{"formula": "WPtS4", "sg": "P-6m2", "xc": "DFT (LDA)", "volume of the conventional unit cell [Å³]": 106.7, "number of formula units Z": 1}
{"formula": "Mo2WN3 (molybdenum tungsten nitride)", "sg": "Cmc2_1, orthorhombic", "xc": "MACE-MPA-0 (machine-learned potential)", "conventional cell volume (Z = 4) [Å³]": 238.4}